Calculated properties

| Crystal | Symmetry | System | Theory | Result |
|---|---|---|---|---|
| tetragonal TiMnPt₂ | P4/mmm | - | r2SCAN+DMFT at 600 K with a fixed double counting, paramagnetic | Eg (DMFT, paramagnetic) 0.0 eV; largest DMFT instantaneous local moment m_inst along the spin quantisation axis 3.12 μB; largest long-lived local moment along one axis in paramagnetic DMFT 2.73 μB |
| hexagonal Nb₂Mn₃Al | P6₃/mmc | double counting: fixed, bands: r2scan, kelvin: 600 | r2SCAN+DMFT at 600 K with a fixed double counting, paramagnetic | Eg (DMFT, paramagnetic) 0.0 eV; largest long-lived local moment along one axis in paramagnetic DMFT 0.95 μB; largest DMFT instantaneous local moment m_inst along the spin quantisation axis 2.21 μB |
| rhombohedral Re₄Mn | R-3m | double counting: fixed, bands: pbesol, kelvin: 600 | PBEsol+DMFT at 600 K with a fixed double counting, paramagnetic | Eg (DMFT, paramagnetic) 0.0 eV; local magnetic moment at long times in dynamical mean-field theory 2.85 μB; instantaneous on-site magnetic moment m_inst (DMFT) 3.21 μB |
| orthorhombic Li₅Fe₄Co₂As₆ | Pmm2 | - | PBEsol+DMFT at 600 K with a fixed double counting, paramagnetic | Eg (DMFT, paramagnetic) 0.0 eV; DMFT mass renormalization 2.27; linear specific-heat coefficient γ (DMFT, per f.u.) 34.7 mJ/(mol K²); largest DMFT instantaneous local moment m_inst along the spin quantisation axis 2.26 μB; largest long-lived local moment along one axis in paramagnetic DMFT 1.38 μB |